Calculated properties

* rhombohedral Sc3Ga2Al2N7 (R3m), uniaxially strained by +2.4% along [11-20]: DFT-HSE06 mean lateral strain ε_lat -0.486 %
* Fr2CdZn3F12 (R-3m): DFT-r2SCAN plasma energy ħω_p 1.52 eV, r.m.s. Fermi speed 2.52 ×10⁵ m/s, ρ_0λ product 58.6 ×10⁻¹⁶ Ω m², min. plasma freq. 1.24 eV, max. plasma freq. 1.64 eV, ρλ along the most favorable axis 53.8 ×10⁻¹⁶ Ω m²
* Ge/Si0.65625Ge0.21875Sn0.125 heterojunction, strained to Ge (001): HSE06 + spin-orbit coupling valence band offset (first layer relative to the second layer) 0.317 eV, calculated band gap of the first layer 0.716 eV, calculated band gap of the second layer 0.724 eV
* Pt12PdIn3 (P4/mmm), Ge substituting for In (site 1 of 2), 1 in 6: DFT-r2SCAN density of states within about 0.4 eV of the Fermi energy 0.782 states/eV per atom